Computed values

Mg2TaPt3 (space group P4/mmm) by mBEEF => cell volume (6 atoms) 91.48 Å³
CaY$_{2}$O$_{4}$ (space group Fd$\bar{3}$m, #227) by DFT-r2SCAN => cell volume 884.8 Å³, number of atoms in the cell 56